Computed values

ordered FeGa₀.₅Al₀.₅ in I4/mmm / GGA-PBEsol / cell volume (8 atoms) 92.36 Å³ / volume per atom 11.54 Å³
hafnium carbide Hf₅C₂ in R-3m / r²SCAN / unit-cell volume (hexagonal axes, Z = 3) 358.3 Å³
hexagonal La2O2S in P-3m1 / r²SCAN+rVV10 / volume of the unit cell 98.25 Å³ / number of atoms in the cell 5
HfMo₃CN₃ in Amm2 / r²SCAN / volume of the conventional unit cell (Z = 2) 172.1 Å³
magnesium silver gallium telluride Mg₂AgGaTe₄ in I-42m / HISS / cell volume 512.4 Å³ / number of atoms in the cell 16 / volume per atom 32.02 Å³
ordered Sn₀.₅Si₀.₅O₂ in C222₁ / GGA-PBE / volume of the unit cell 417.1 Å³ / number of atoms in the cell 24 / volume per atom 17.38 Å³
lanthanum copper arsenide La₄Cu₅As₈ in Amm2 / r²SCAN / unit cell volume (Z = 2) 683.7 Å³
Na₂MnGe₂Se₆ in I4/mcm / vdW-DF-cx / cell volume V (44 atoms) 1120 Å³
InTeS2 in R-3m / GGA-PBEsol / unit cell volume (hexagonal axes) 298.9 Å³ / number of formula units Z 3
4H-SiC / r²SCAN+D3(BJ) / unit-cell volume 81.85 Å³ / number of formula units Z 4
KBrCl₂ in Pbca / r²SCAN+rVV10 / unit cell volume 464.8 Å³ / number of formula units Z 4
beta-cristobalite-type GeO₂ in I-42d / MACE-MPA-0+D3(BJ) (machine-learned potential) / volume of the conventional unit cell 195.0 Å³ / number of atoms in the cell 12